Simulation summary

When Rb2HgI2F2 (I4/mmm) is calculated with r2SCAN+rVV10, the occupation n_4p per Rb atom is 6.0, the rubidium 4p band centre (filled states only, valence band top at zero) is -9.24 eV, the occupation n_5d per Hg atom is 10, the mercury 5d band centre (filled states only, valence band top at zero) is -5.22 eV, the occupation n_5p per I atom is 5.5 and the iodine 5p band centre (filled states only, valence band top at zero) is -0.90 eV.
When Ti3Mn4Al (P4/mmm) is calculated with r²SCAN, the occupation n_3d per Ti atom is 3.0, the centre of gravity of the occupied Ti 3d states with respect to the Fermi energy is -1.64 eV, the occupation n_3d per Mn atom is 5.8, the centre of gravity of the occupied Mn 3d states with respect to the Fermi energy is -2.30 eV, the occupation n_3p per Al atom is 2.6 and the centre of gravity of the occupied Al 3p states with respect to the Fermi energy is -3.48 eV.
When SbSeF (P3m1) is calculated with r2SCAN+rVV10, the occupation n_2p per F atom is 5.6 and the fluorine 2p band centre (filled states only, valence band top at zero) is -4.78 eV.
When Al$_{2}$CaGeO$_{6}$ (R-3) is calculated with r²SCAN, the occupation n_2p per O atom is 5.1 and the oxygen 2p band centre (filled states only, valence band top at zero) is -2.02 eV.